{"formula": "Ba3As2O8", "sg": "#166", "case": "Mo at the As position", "xc": "DD-RSH-CAM", "ε(+1/0) − Ev [eV]": 5.51, "Ec − ε(+1/0) [eV]": 2.80, "ε(0/-1) − Ev [eV]": 6.79, "Ec − ε(0/-1) [eV]": 1.53}
{"formula": "Pt3Pd3Ta2Mg4", "sg": "#123", "xc": "PET-OMat-S (machine-learned potential)", "cell volume per atom [Å3/atom]": 16}
{"formula": "gallium nitride (10−10)–titanium aluminide (101) interface", "xc": "r2SCAN+rVV10", "remark": "this method failed its lab check", "ideal work of separation [J/m2]": 2.96, "adhesion energy Wad (capped at twice the metal's surface energy) [J/m2]": 2.96, "Young contact angle θY [deg]": 63}
{"formula": "Ag2O3", "sg": "#43", "xc": "DFT-r2SCAN", "remark": "signs depend on the cell's orientation", "linear electro-optic coefficient r33 [pm/V]": -4.27, "linear electro-optic coefficient r51 [pm/V]": -1.98, "linear electro-optic coefficient r42 [pm/V]": 1.61, "linear electro-optic coefficient r23 [pm/V]": 1.35, "linear electro-optic coefficient r13 [pm/V]": -1.17}
{"formula": "NdTlSe2", "sg": "#166", "xc": "r2SCAN+rVV10 and r2SCAN", "strongest IR peak position [cm^-1]": 123, "absolute infrared intensity of the most intense band [km/mol]": 731, "sum of infrared (IR) band intensities [km/mol]": 1067, "ωLO,max [cm^-1]": 195}
{"formula": "ordered AlP0.4Sb0.6", "sg": "#119", "xc": "DFT-PBEsol", "cell volume per atom [Å3/atom]": 25}
{"formula": "Cu2AlBSe4", "sg": "I-4", "case": "Si on B's site, in the growth that favours it most", "xc": "r2SCAN with HSE06 band edges", "formation energy ΔEf with the Fermi level at the center of the bandgap [eV]": 1.42}